| crystal | symmetry | method | bulk elastic modulus [GPa] |
|---|---|---|---|
| Nb2PdS6 | C2/m | r²SCAN+rVV10 | 46 |